Mg4VO5 (space group R-3m), temperature: 300 by Boltzmann equation in r²SCAN+U (remark: without scattering by spins) => r2SCAN+U direction-averaged lattice thermal conductivity κ$_{L}$ at 300 K 25.8 W/(m·K)
delafossite CuGaO2 (space group R-3m), temperature: 300 by Boltzmann equation in r²SCAN+U => r2SCAN+U direction-averaged lattice thermal conductivity κ$_{L}$ at 300 K 29.0 W/(m·K), smallest principal value of the lattice thermal conductivity tensor at 300 K from the Boltzmann transport equation with r²SCAN+U 23.45 W/(m·K), κ$_{lat}$ anisotropy ratio (max/min) at 300 K from BTE calculations using r2SCAN with a Hubbard U correction 1.70, r2SCAN+U BTE mode-averaged phonon linewidth normalized by frequency at 300 K 1.90 %, wave-like tunneling fraction of the lattice thermal conductivity at 300 K from the Boltzmann transport equation with r2SCAN+U 1.00 %